DFT (r2SCAN) gives Cu2Sb-type MnFeAs an electric field gradient V_zz at Mn of -3.03 ×10²¹ V/m², an asymmetry parameter of the electric field gradient at Mn of 0.00, a Mn quadrupolar coupling magnitude of 24.2 MHz, a highest Mn NQR frequency of 7.25 MHz, an electric field gradient V_zz at Fe of 1.06 ×10²¹ V/m² and an asymmetry parameter of the electric field gradient at Fe of 0.52.
r²SCAN+rVV10 predicts that BaGa2Br6 (space group R3, No. 146) has an electric field gradient V_zz at Ba of -6.14 ×10²¹ V/m², an asymmetry parameter of the electric field gradient at Ba of 0.00, a Ba quadrupolar coupling magnitude of 35.0 MHz and a highest Ba NQR frequency of 17.5 MHz.
r²SCAN+rVV10 gives TlLaCdCl6 (space group P-31c, No. 163) an electric field gradient V_zz at Tl of 0.75 ×10²¹ V/m², an asymmetry parameter of the electric field gradient at Tl of 0.00, an electric field gradient V_zz at La of 3.18 ×10²¹ V/m², an asymmetry parameter of the electric field gradient at La of 0.00, a La quadrupolar coupling magnitude of 15.9 MHz and a highest La NQR frequency of 3.40 MHz.
DFT (r2SCAN) predicts that CuScAs2O7 (space group C2, No. 5) has an electric field gradient V_zz at Cu of 6.90 ×10²¹ V/m², an asymmetry parameter of the electric field gradient at Cu of 0.22, a Cu quadrupolar coupling magnitude of 36.7 MHz, a highest Cu NQR frequency of 18.5 MHz, an electric field gradient V_zz at Sc of 2.04 ×10²¹ V/m² and an asymmetry parameter of the electric field gradient at Sc of 0.02.
DFT (r2SCAN) gives KRh2SbP (space group I4mm, No. 107) an electric field gradient V_zz at K of -1.08 ×10²¹ V/m², an asymmetry parameter of the electric field gradient at K of 0.00, a K quadrupolar coupling magnitude of 1.57 MHz, a highest K NQR frequency of 0.787 MHz, an electric field gradient V_zz at Rh of 3.01 ×10²¹ V/m² and an asymmetry parameter of the electric field gradient at Rh of 0.45.
r²SCAN+rVV10 predicts that Cs2Ag2SrI6 (space group C2/m, No. 12) has an electric field gradient V_zz at Cs of -1.29 ×10²¹ V/m², an asymmetry parameter of the electric field gradient at Cs of 0.40, a Cs quadrupolar coupling magnitude of 0.107 MHz, a highest Cs NQR frequency of 0.023 MHz, an electric field gradient V_zz at Ag of 13.3 ×10²¹ V/m² and an asymmetry parameter of the electric field gradient at Ag of 0.24.
DFT (r2SCAN) gives NaAg(NO3)2 (space group C2/c) an electric field gradient V_zz at Na of 0.42 ×10²¹ V/m², an asymmetry parameter of the electric field gradient at Na of 0.82, a Na quadrupolar coupling magnitude of 1.06 MHz, a highest Na NQR frequency of 0.589 MHz, an electric field gradient V_zz at Ag of -3.51 ×10²¹ V/m² and an asymmetry parameter of the electric field gradient at Ag of 0.86.
DFT (r2SCAN) predicts that YZnAl2 (space group Cmcm, No. 63) has an electric field gradient V_zz at Zn of -1.86 ×10²¹ V/m², an asymmetry parameter of the electric field gradient at Zn of 0.81, a Zn quadrupolar coupling magnitude of 5.49 MHz and a highest Zn NQR frequency of 1.50 MHz.
DFT (r2SCAN) gives SrGaAsO (space group P6_3mc, No. 186) an electric field gradient V_zz at Sr of 8.15 ×10²¹ V/m², an asymmetry parameter of the electric field gradient at Sr of 0.00, a Sr quadrupolar coupling magnitude of 60.1 MHz, a highest Sr NQR frequency of 10.0 MHz, an electric field gradient V_zz at Ga of -4.19 ×10²¹ V/m² and an asymmetry parameter of the electric field gradient at Ga of 0.00.
r²SCAN+U+rVV10 predicts that K2VI4Br2 (space group C2/m, No. 12) has an electric field gradient V_zz at K of -0.31 ×10²¹ V/m², an asymmetry parameter of the electric field gradient at K of 0.90, a K quadrupolar coupling magnitude of 0.453 MHz, a highest K NQR frequency of 0.255 MHz, an electric field gradient V_zz at V of 4.48 ×10²¹ V/m² and an asymmetry parameter of the electric field gradient at V of 0.02.
DFT (r2SCAN) gives HfTa2Rh5 (space group Pbam, No. 55) an electric field gradient V_zz at Hf of 8.37 ×10²¹ V/m², an asymmetry parameter of the electric field gradient at Hf of 0.51, a Hf quadrupolar coupling magnitude of 682 MHz, a highest Hf NQR frequency of 142 MHz, an electric field gradient V_zz at Ta of -4.28 ×10²¹ V/m² and an asymmetry parameter of the electric field gradient at Ta of 0.49.
DFT (r2SCAN) predicts that Cs2AgAl3F12 (space group R-3m, No. 166) has an electric field gradient V_zz at Cs of -3.29 ×10²¹ V/m², an asymmetry parameter of the electric field gradient at Cs of 0.00, a Cs quadrupolar coupling magnitude of 0.273 MHz, a highest Cs NQR frequency of 0.059 MHz, an electric field gradient V_zz at Ag of 1.75 ×10²¹ V/m² and an asymmetry parameter of the electric field gradient at Ag of 0.00.
DFT (r2SCAN) predicts that alpha-CsSO2F (space group Pnma) has an electric field gradient V_zz at Cs of 1.47 ×10²¹ V/m², an asymmetry parameter of the electric field gradient at Cs of 0.18, a Cs quadrupolar coupling magnitude of 0.122 MHz, a highest Cs NQR frequency of 0.026 MHz, an electric field gradient V_zz at S of -21.2 ×10²¹ V/m² and an asymmetry parameter of the electric field gradient at S of 0.74.
r²SCAN+U predicts that K2Co2PdO6 (space group C2/m) has an electric field gradient V_zz at K of -5.79 ×10²¹ V/m², an asymmetry parameter of the electric field gradient at K of 0.04, a K quadrupolar coupling magnitude of 8.44 MHz, a highest K NQR frequency of 4.22 MHz, an electric field gradient V_zz at Co of -0.86 ×10²¹ V/m² and an asymmetry parameter of the electric field gradient at Co of 0.12.
DFT (r2SCAN) gives FeCo14Ir (space group Amm2, No. 38) an electric field gradient V_zz at Fe of -2.59 ×10²¹ V/m² and an asymmetry parameter of the electric field gradient at Fe of 0.56.
DFT (r2SCAN) gives Sr(OH)Cl (space group P6_3mc, No. 186) an electric field gradient V_zz at Sr of 7.62 ×10²¹ V/m², an asymmetry parameter of the electric field gradient at Sr of 0.00, a Sr quadrupolar coupling magnitude of 56.2 MHz, a highest Sr NQR frequency of 9.37 MHz, an electric field gradient V_zz at O of 12.7 ×10²¹ V/m² and an asymmetry parameter of the electric field gradient at O of 0.00.
DFT (r2SCAN) predicts that BaAg6In6 (space group Immm, No. 71) has an electric field gradient V_zz at Ba of -2.70 ×10²¹ V/m², an asymmetry parameter of the electric field gradient at Ba of 0.91, a Ba quadrupolar coupling magnitude of 15.4 MHz and a highest Ba NQR frequency of 8.71 MHz.
DFT (r2SCAN) predicts that MoNiPt6 (space group C2/m, No. 12) has an electric field gradient V_zz at Mo of -1.41 ×10²¹ V/m², an asymmetry parameter of the electric field gradient at Mo of 0.29, a Mo quadrupolar coupling magnitude of 0.752 MHz, a highest Mo NQR frequency of 0.222 MHz and an electric field gradient V_zz at Ni of 6.39 ×10²¹ V/m².
r²SCAN+rVV10 gives C8H14ClN3O4 (space group P-1, No. 2) an electric field gradient V_zz at Cl of 4.31 ×10²¹ V/m², an asymmetry parameter of the electric field gradient at Cl of 0.37, a Cl quadrupolar coupling magnitude of 8.51 MHz and a highest Cl NQR frequency of 4.35 MHz.
r²SCAN+U+rVV10 gives RbTlVCl4 (space group I4mm) an electric field gradient V_zz at V of -1.22 ×10²¹ V/m², an asymmetry parameter of the electric field gradient at V of 0.00, a V quadrupolar coupling magnitude of 1.54 MHz and a highest V NQR frequency of 0.329 MHz.
DFT (r2SCAN) predicts that Y2PtCu3Al4 (space group P-4m2, No. 115) has an electric field gradient V_zz at Y of 2.16 ×10²¹ V/m² and an asymmetry parameter of the electric field gradient at Y of 0.26.
r²SCAN+rVV10 gives KNaCa2Cl6 (space group R3) an electric field gradient V_zz at K of 1.40 ×10²¹ V/m², an asymmetry parameter of the electric field gradient at K of 0.00, a K quadrupolar coupling magnitude of 2.05 MHz, a highest K NQR frequency of 1.02 MHz, an electric field gradient V_zz at Na of 0.21 ×10²¹ V/m² and an asymmetry parameter of the electric field gradient at Na of 0.00.
r²SCAN+rVV10 gives hexagonal BaZrSe3 an electric field gradient V_zz at Ba of 5.28 ×10²¹ V/m², an asymmetry parameter of the electric field gradient at Ba of 0.00, a Ba quadrupolar coupling magnitude of 30.1 MHz, a highest Ba NQR frequency of 15.1 MHz, an electric field gradient V_zz at Zr of -5.48 ×10²¹ V/m² and an asymmetry parameter of the electric field gradient at Zr of 0.00.
r²SCAN+rVV10 gives RbPuAu2Sb2 (space group P-3m1, No. 164) an electric field gradient V_zz at Rb of -1.67 ×10²¹ V/m², an asymmetry parameter of the electric field gradient at Rb of 0.07, a Rb quadrupolar coupling magnitude of 5.40 MHz, a highest Rb NQR frequency of 2.70 MHz and an electric field gradient V_zz at Sb of -25.2 ×10²¹ V/m².